DFT results

At the vdW-DF3-opt2 level, Mg$_{2}$CoZn$_{2}$Cu (C2/m) shows a unit cell volume (12 atoms) of 172.3 Å³.